Calculations on orthorhombic BIT (space group Aea2, No. 41) with hybrid DFT (HSE06) yield a unit cell volume of 985.0 Å³ and a number of atoms in the cell of 76.